Calculated properties

K2YUTe4 (P2/m) by r2SCAN+rVV10 → electron density of states mass 0.91 m_e, effective density of conduction states at 300 K 2.2e+19 per cm³, distance to the next conduction band of its spin 0.02 eV, hole mass 3.1 m_e, hole density of states mass 5.5 m_e, effective density of valence states at 300 K 3.2e+20 per cm³
a-SiC19 (3.284 g/cc) by r2SCAN+rVV10 (remark: a learned potential made the glass) → Cahill-Pohl minimum thermal conductivity at 300 K 1.8 W/(m K), Cahill-Pohl minimum thermal conductivity at high temperature 5.7 W/(m K), longitudinal speed of sound 15.5 km/s, transverse speed of sound 9.91 km/s
wurtzite beryllium telluride (P63mc, #186), H interstitial by r2SCAN with HSE06 band edges → transition level above valence band (+1/-1) 0.67 eV, transition level below conduction band (+1/-1) 2.25 eV
RuP3O9 (P-1) by r2SCAN → energy above hull 0.0 meV/atom, cohesive energy 5.24 eV/atom, density 3.07 g/cm³